Computed values

When Pd6BiTe in P4/mmm is calculated with DFT-r2SCAN, the bare Drude plasma energy is 3.46 eV, the smallest eigenvalue of the unscreened plasma frequency tensor is 2.76 eV, the lowest bulk plasmon energy is 13.44 eV, the −ε′/ε″ (633 nm) is 0.19, the solar-weighted absorptance of an optically thick sample is 39 % and the daylight transmission at 10 nm thickness is 18 %. When Co5Ir in Cmmm is calculated with DFT-r2SCAN, the bare Drude plasma energy is 6.50 eV, the smallest eigenvalue of the unscreened plasma frequency tensor is 6.23 eV, the lowest bulk plasmon energy is 21.77 eV, the −ε′/ε″ (633 nm) is 0.31, the solar-weighted absorptance of an optically thick sample is 31 % and the daylight transmission at 10 nm thickness is 18 %. When IrMg2Ca in Pnma, no. 62 is calculated with DFT-r2SCAN, the bare Drude plasma energy is 3.33 eV, the smallest eigenvalue of the unscreened plasma frequency tensor is 3.03 eV, the lowest bulk plasmon energy is 7.82 eV, the −ε′/ε″ (633 nm) is 0.31, the solar-weighted absorptance of an optically thick sample is 40 % and the daylight transmission at 10 nm thickness is 30 %. When SnFe3 in I4/mmm, no. 139 is calculated with DFT-r2SCAN, the bare Drude plasma energy is 6.23 eV, the lowest bulk plasmon energy is 16.91 eV, the −ε′/ε″ (633 nm) is 0.28, the solar-weighted absorptance of an optically thick sample is 38 %, the daylight transmission at 10 nm thickness is 32 % and the bandwidth of hyperbolic dispersion is 0.00 eV. We ran DFT-r2SCAN on ordered Sr0.5Ca0.5Y in P4mm, no. 99 and found that its bare Drude plasma energy is 1.57 eV, its smallest eigenvalue of the unscreened plasma frequency tensor is 0.89 eV, its lowest bulk plasmon energy is 9.69 eV, its −ε′/ε″ (633 nm) is 0.69, its solar-weighted absorptance of an optically thick sample is 40 % and its daylight transmission at 10 nm thickness is 41 %. When Sc5Mg2Ni2Au in P4/mbm is calculated with DFT-r2SCAN, the bare Drude plasma energy is 2.84 eV, the smallest eigenvalue of the unscreened plasma frequency tensor is 2.32 eV, the lowest bulk plasmon energy is 12.38 eV, the −ε′/ε″ (633 nm) is 0.30, the solar-weighted absorptance of an optically thick sample is 40 % and the daylight transmission at 10 nm thickness is 33 %. When In2Rh3Mg in Cmmm, no. 65 is calculated with DFT-r2SCAN, the bare Drude plasma energy is 4.58 eV, the smallest eigenvalue of the unscreened plasma frequency tensor is 4.52 eV, the lowest bulk plasmon energy is 14.51 eV, the −ε′/ε″ (633 nm) is 0.07, the solar-weighted absorptance of an optically thick sample is 44 % and the daylight transmission at 10 nm thickness is 26 %. When Ga6Zn7 in R-3m, no. 166 is calculated with DFT-r2SCAN, the bare Drude plasma energy is 7.85 eV, the smallest eigenvalue of the unscreened plasma frequency tensor is 7.05 eV, the lowest bulk plasmon energy is 13.11 eV, the −ε′/ε″ (633 nm) is 2.1, the solar-weighted absorptance of an optically thick sample is 12 % and the daylight transmission at 10 nm thickness is 10 %.